* I₆IrV in P-31m, No. 162: r2SCAN+D4 binding energy of chains 133 meV/Å, free chain's energy above the lowest solid 171 meV/Å